| Crystal | Space group | Functional | Drude plasma energy ħΩ_p [eV] | RMS Fermi velocity [×10⁵ m/s] | ρ0λ product [×10⁻¹⁶ Ω m²] | ħω_p,min [eV] | Maximum plasma frequency [eV] | Figure of merit ρλ along the optimal transport axis [×10⁻¹⁶ Ω m²] |
|---|---|---|---|---|---|---|---|---|
| La2NiSn3 | Pmm2 | DFT (r2SCAN) | 2.06 | 3.19 | 41.0 | 2.02 | 2.12 | 35.3 |
| Y2Ir4GeSi3 | P-4m2 | DFT (r2SCAN) | 4.03 | 5.12 | 16.4 | 2.11 | 4.71 | 12.2 |